According to r2SCAN+rVV10, NaInSe2 [R-3m] has a unit cell volume (hexagonal axes) of 283.9 Å³ and a number of atoms in the cell of 12. At the optB88-vdW level, sulvanite copper niobium selenide shows a unit cell volume of 183.3 Å³, a number of formula units Z of 1 and a volume per atom of 22.91 Å³. According to SOGGA, NaPdTl2F6 [I4/mmm] has a volume of the conventional unit cell (Z = 2) of 309.3 Å³. At the rev-vdW-DF2+U level, cubic GeTiO₃ shows a volume of the unit cell of 59.36 Å³ and a number of atoms in the cell of 5. According to B3LYP, α-quartz-type GaAsO4 [P3121] has a unit cell volume (18 atoms) of 266.6 Å³. At the RPBE level, CsDyCdSe3 [Cmcm] shows a unit cell volume (24 atoms) of 842.6 Å³. At the DFT-r2SCAN level, Hg4RhNi [I4/mmm] shows a conventional cell volume of 246.3 Å³ and a number of formula units Z of 2. At the DFT-PBEsol level, dititanium carbide [R3̄m, #166] shows a volume of the conventional unit cell (hexagonal axes) of 115.5 Å³ and a number of formula units Z of 3.